First-principles data

magnesium manganese telluride MgMnTe2 (P-4m2, tetragonal) by r²SCAN+rVV10 → vibrational free energy (50 K) 25 meV/atom, vibrational free energy (100 K) 19 meV/atom, vibrational free energy (200 K) -7 meV/atom, vibrational free energy (298 K) -44 meV/atom, vibrational free energy (600 K) -200 meV/atom, vibrational free energy (1000 K) -466 meV/atom
In3SeF7 (P3m1) by r²SCAN+rVV10 → vibrational free energy (50 K) 43 meV/atom, vibrational free energy (100 K) 39 meV/atom, vibrational free energy (200 K) 22 meV/atom, vibrational free energy (298 K) -4 meV/atom, vibrational free energy (600 K) -126 meV/atom, vibrational free energy (1000 K) -345 meV/atom
thallium chloride TlCl (Cmcm, orthorhombic) by r²SCAN+rVV10 → vibrational free energy (50 K) 11 meV/atom, vibrational free energy (100 K) 0.0 meV/atom, vibrational free energy (200 K) -38 meV/atom, vibrational free energy (298 K) -88 meV/atom, vibrational free energy (600 K) -287 meV/atom, vibrational free energy (1000 K) -610 meV/atom
gadolinium zirconium oxide Gd4Zr3O12 (P-1, triclinic) by DFT-r2SCAN → vibrational free energy (50 K) 60 meV/atom, vibrational free energy (100 K) 59 meV/atom, vibrational free energy (200 K) 49 meV/atom, vibrational free energy (298 K) 31 meV/atom, vibrational free energy (600 K) -60 meV/atom, vibrational free energy (1000 K) -238 meV/atom